* Gd3Ag4Pb4 [C2/m]: PBE+U cell volume 561.2 Å³, number of formula units Z 2